Calculated properties

Compound, Symmetry, Case, Method, Remark, Result
monoclinic Al2Se3, "Cc, No. 9", "missing selenium atom, Wyckoff position 4a (0.36, 0.41, 0.12)", r2SCAN with HSE06 band edges, further charges may be stable, transition level above valence band (+2/0) 0.83 eV; transition level below conduction band (+2/0) 2.06 eV
Pd5Ga3, Pbam, -, r²SCAN, "metallic, and in good metals electrons carry most of the heat", bulk over shear modulus 3.99; longitudinal sound speed 4.53 km/s; transverse sound speed 1.96 km/s; mean sound speed 2.22 km/s; Debye temperature 270 K; minimum lattice thermal conductivity 0.79 W/(m K)
orthorhombic Ni2Nb3Ta, "Amm2, No. 38", -0.8% biaxial strain parallel to (100), PET-MAD-S 1.6 (machine-learned potential), -, lowest optical phonon at the zone centre (negative if imaginary) 100.2 cm⁻¹
K(110) (Im-3m)/AlP(110) (F-43m) junction, -, -, r2SCAN+rVV10, -, shortest distance across 3.27 Å; interface dipole -1.92 eV
SrLa3Bi4, P2/c, -, r2SCAN+rVV10, -, volume 37.0 Å³ per atom
rhombohedral SnBi2CaO6, "R3, No. 146", electrons in the conduction band, HSE06 + spin-orbit coupling, -, Seebeck coefficient at 300 K (doping 1e+18 per cm³) -599 μV/K; Seebeck coefficient at 300 K (doping 1e+19 per cm³) -402 μV/K; Seebeck coefficient at 300 K (doping 1e+20 per cm³) -211 μV/K; Seebeck coefficient at 300 K (doping 1e+21 per cm³) -63 μV/K
monoclinic Au2RbCs4H, "C2/m, No. 12", -, r²SCAN, -, field gradient Vzz (Rb) 2.27 ×10²¹ V/m²; field gradient's asymmetry (Rb) 0.02; quadrupole coupling size (Rb) 7.32 MHz; highest NQR line (Rb) 3.66 MHz; field gradient Vzz (H) 0.02 ×10²¹ V/m²
orthorhombic Nb4Ta2TiZrGe4, "Pmm2, No. 25", -, SOGGA, doubtful: it includes the strain energy of another functional's geometry, formation energy -0.52 eV per atom